The (110) face of GaTaNi2 [Fm-3m] (terminated by GaTaNi2 over GaTaNi2) was studied in r2SCAN, where its work function equals 4.54 eV.
Within PBEsol, NiBaO2 [Cmcm] (under +1.2% shear between [001] and [010]) is found to have a lowest optical phonon at the zone centre (negative if imaginary) of 22.03 cm⁻¹.
Zn4CdSe5 [I-4m2] was studied in AMSET without the carriers' screening of phonons (r2SCAN's bands fitted to HSE06's, with spin-orbit coupling), where its share of polar phonons in the pure crystal's scattering of electrons at 900 K equals 95 %, its ratio of the best axis's peak power factor with electrons at 900 K by AMSET to the worst axis's at that doping equals 1.0, its peak power factor with electrons at 900 K by AMSET along the best axis equals 5.1 μW/(cm K²), its conductivity with 10¹⁹ electrons per cm³ at 900 K by AMSET equals 120 S/cm and its mobility with 10¹⁹ electrons per cm³ at 900 K by AMSET equals 75 cm²/(V s).
Within r2SCAN, Tl3Y5 [P6_3/mcm] is found to have a states at the Fermi level of 1.08 per eV per atom.
Ga8AsP3Sb4 [C2] was studied in PBEsol, where its formation energy equals -0.22 eV/atom.
ZrNi2Ge3 [I4/mmm] was studied in r2SCAN, where its states at the Fermi level per eV per atom of its element (Zr 4d) equals 0.49, its states at the Fermi level per eV per atom of its element (Ni 3d) equals 0.40, its states at the Fermi level per eV per atom of its element (Ge 4s) equals 0.021 and its states at the Fermi level per eV per atom of its element (Ge 4p) equals 0.15.
GaPd3Sb [P2_1/m] was studied in r2SCAN, where its mean Bader charge (Pd) equals -0.37 e, its mean Bader charge (Ga) equals 0.60 e and its mean Bader charge (Sb) equals 0.50 e.
Within HSE06, the (010) face of Nb8BaO14 [Pbam] (terminated by O over half a plane of O and 2 Nb, from the bulk band edges) is found to have a surface ionization energy of 6.46 eV.
Ce2PS [I4_1/amd] was studied in r2SCAN, where its formation energy equals -2.11 eV/atom.
SrRhZn [P4/nmm] was studied in r2SCAN, where its mean Bader charge (Sr) equals 1.26 e, its mean Bader charge (Rh) equals -0.92 e and its mean Bader charge (Zn) equals -0.34 e.
Within r2SCAN+U, RhCoSr2O6 [C2/m] (temp. 300 K) is found to have a cubic forces at classical thermal displacements percent of harmonic of 17, a four phonon percent of heat carrying phonons scattering of 14 and a tunnelling percent of conductivity of 14.
MnCa3O4 [C2/m] was studied in r2SCAN+U, where its rms displacement at 298 K (O, a) equals 0.078 Å, its rms displacement at 298 K (O, b) equals 0.079 Å and its rms displacement at 298 K (O, c) equals 0.079 Å.
Within r2SCAN, ErMoO4Br [P-1] is found to have an elastic constant (C45) of 1.4 GPa, an elastic constant (C46) of 1.9 GPa and an elastic constant (C56) of 4.6 GPa.
GeIrS3 [P21/m] was studied in r2SCAN+rVV10, where its exfoliation energy equals 21.1 meV/Å², its exfoliation energy equals 46 meV/atom, its exfoliation energy from a better stacking equals 23.9 meV/Å², its layer states at Fermi level equals 0.18 per eV per atom and its layer band overlap equals 0.52 eV.
Within PET-MAD-S 1.6 (machine-learned potential), YScSe [P4/nmm] is found to have a shear modulus (Hill average) of 35.26 GPa, a Young's modulus (Hill average) of 90.58 GPa, an elastic constant C11 of 101.2 GPa, an elastic constant C12 of 82.48 GPa, an elastic constant C13 of 34.67 GPa and an elastic constant C33 of 126.2 GPa.
Within r2SCAN + SOC, p-type carriers in AlWB MAB phase (remark: The undoped crystal's own electrons and holes change the coefficient by 10 μV/K or more up to 10²¹ per cm³ at 300 K, up to 10²¹ at 600 K and up to 10²¹ at 900 K, and the second set's often at heavier doping and lower temperature too. Those values, of which some even have their sign reversed, hang on the overlap, and on giving electrons and holes the same relaxation time. r2SCAN can close a real gap. HSE06 gives these bands no gap) is found to have a Seebeck coefficient at 300 K (doping 1e+18 per cm³) of -15 μV/K, a Seebeck coefficient at 300 K (doping 1e+19 per cm³) of -15 μV/K, a Seebeck coefficient at 300 K (doping 1e+20 per cm³) of -15 μV/K and a Seebeck coefficient at 300 K (doping 1e+21 per cm³) of -7 μV/K.
Within r2SCAN, CoTiY [P4/nmm] is found to have a resistivity times mean free path along worst axis of 11.9 ×10⁻¹⁶ Ω m².
Within HSE06, Al5PSb4 [I-4] (at the lattice parameters of Ga5PSb4) is found to have a computed smallest direct gap of 2.129 eV.
Cu3NiZr8 [P4/mmm] was studied in r2SCAN, where its reflectance (450 nm) equals 60 %, its reflectance (550 nm) equals 58 %, its reflectance (633 nm) equals 57 % and its reflectance (650 nm) equals 58 %.
Within r2SCAN + SOC, C16H20O2S [P-1] is found to have a valence spin splitting of 0.00 meV, a valence spin splitting coefficient α of 0.00 eV Å, a conduction spin splitting of 0.00 meV and a conduction spin splitting coefficient α of 0.00 eV Å.
RhCoNaF6 [P312] was studied in r2SCAN+U, where its nearest neighbours (Rh–F) equals 1.99 Å, its nearest neighbours (Co–F) equals 2.05 Å and its nearest neighbours (Na–F) equals 2.30 Å.
BiSeCl [Pmmn] was studied in HSE06+D3, where its volume equals 30.5 Å³/atom.
Within MACE-MPA-0 (machine-learned potential), Ir2Nb2La [Fmmm] is found to have a volume of 21.3 Å³/atom.
Ti2TaZn [P4/mmm] was studied in r2SCAN, where its states at the Fermi level equals 0.64 per eV per atom.
Pt2SnSe6 [P-3m1] (under biaxial strain of +1.5% in the (0001) plane, other dimensions fixed) was studied in r2SCAN+D3(BJ) (remark: without LO-TO splitting), where its highest zone-center phonon equals 254 cm-1.
Within r2SCAN + SOC, electron carriers in elpasolite LaNaCs2Cl6 (remark: The electrons are so heavy that they may hop rather than move in bands, which the calculation assumes) is found to have a Seebeck coefficient at 300 K (doping 1e+18 per cm³) of -921 μV/K, a Seebeck coefficient at 300 K (doping 1e+19 per cm³) of -723 μV/K and a Seebeck coefficient at 300 K (doping 1e+20 per cm³) of -526 μV/K.
Within r2SCAN, the (001) face of tetragonal TiCaO3 perovskite (terminated by CaO over TiO2, from the bulk band edges) is found to have a surface electron affinity of 1.59 eV.
Within PBEsol+D3(BJ)+U, ZnCd3Mg2O6 [C2] is found to have a volume of 16.4 Å³/atom.
zircon-type ScAsO4 was studied in r2SCAN, where its electron effective mass equals 0.60 m_e.
Y2CClF [P3m1] was studied in r2SCAN+rVV10, where its hole mass (in the ab plane) equals 2.6 m_e.
UCdO4 [R-3m] was studied in HSE06, where its electronic permittivity equals 5.48, its refractive index equals 2.34, its birefringence equals 0.079, its reflectance below the gap equals 0.161 and its electronic polarisability equals 10.8 Å³ per formula unit.
AuZnIn2 [Amm2] was studied in r2SCAN, where its elastic constant (C44) equals 23.6 GPa, its elastic constant (C55) equals 37.0 GPa and its elastic constant (C66) equals 24.7 GPa.